Calculated properties

## Cu(001) on YOF(0001) (rhombohedral oxyfluoride structure)
r²SCAN+rVV10 results
film–substrate separation: 2.36 Å

## amorphous In11.7Zn11.3Sn10.5Ge5.5O60.9
r²SCAN+rVV10 results
remark: a learned potential made the glass
mean Born charge of Ge: 3.42 e
mean Born charge of In: 3.29 e
mean Born charge of O: -2.04 e
mean Born charge of Sn: 3.99 e
mean Born charge of Zn: 2.19 e

## FePd5 (Cmmm)
DFT (r2SCAN) results
stiffness coefficient c11: 234 GPa
stiffness coefficient c12: 164 GPa
stiffness coefficient c13: 159 GPa
stiffness coefficient c22: 242 GPa
stiffness coefficient c23: 154 GPa
stiffness coefficient c33: 236 GPa

## B2CaO6Ru (R-3)
DFT (r2SCAN) results
distance between the nearest boron and oxygen atoms: 1.38 Å
distance between the nearest ruthenium and oxygen atoms: 2.00 Å
distance between the nearest calcium and oxygen atoms: 2.36 Å

## GaMn2S4 (Fd-3m)
DFT (PBEsol) results
remark: not the ground state
E_form: -0.59 eV per atom

## transjordanite (Ni2P)
DFT (r2SCAN) results
resistivity ρa at T = 300 K: 40 μΩ cm
resistivity ρc at T = 300 K: 44 μΩ cm
expt.: resistivity = 32 μΩ cm (293 K)

## CuHg2InS4(100) (Pmn21), outermost layer CuInS2, subsurface S and, on the other side, outermost layer S, subsurface 2 Hg
DFT (r2SCAN) results
surface energy averaged over both terminations: 0.34 J m-2
isotropic part of the mean tensile surface stress: 0.0 N/m

## Lu5As2O10Cl (C2/m)
r²SCAN shifted to the HSE06 gap results
refractive index at 3° from [001] at a wavelength of 589 nm: 2.03
RI at 589 nm (along b): 2.11
589 nm index of refraction with vibration direction approximately normal to (100): 2.12

## CuLiS3Si (Cc)
hybrid DFT (HSE06) results
calculated energy band gap: 3.01 eV

## CNTaZr (P4/mmm)
DFT (r2SCAN) results
E_form: -1.23 eV per atom

## Pd3Sb4Zr3 (I-43d)
DFT (r2SCAN) results
Pugh's ratio B/G: 2.52
P-wave velocity VP: 4.68 km/s
shear sound velocity: 2.38 km/s
vm: 2.67 km/s
Debye temperature: 289 K
minimum lattice thermal conductivity κ_min: 0.69 W m⁻¹ K⁻¹

## BaLu2O10Si3 (P21/m)
DFT (r2SCAN) results
magnitude of CQ(Lu): 1079 MHz
highest NQR transition frequency for Lu: 217 MHz

## AgAlMo8Nb4Ti2 (C2/m), -1.6% [100] uniaxial strain
DFT (r2SCAN) results
longest Al bond length in the first coordination shell: 2.785 Å
mean transverse strain ε_trans: 0.537 %

## LaPu2Se6Tl3 (C2/m)
r²SCAN+rVV10 results
effective mass of holes normal to the (100) plane: 15 m0
hole mass along the b-axis: 22 m0
hole mass parallel to the c-axis: 44 m0

## Co6N (P-31m), magnetic ordering: ferromagnetic
vdW-DF-C09 results
remark: doubtful: it includes the strain energy of another functional's geometry
E_form: -0.04 eV per atom

## F3Y (Cmcm), negative charge carriers (e⁻)
r²SCAN with spin–orbit coupling results
maximum PF/τ at 300 K: 5.1 ×10¹⁰ W/(m K² s)
maximum PF/τ at 600 K: 16 ×10¹⁰ W/(m K² s)
maximum PF/τ at 900 K: 29 ×10¹⁰ W/(m K² s)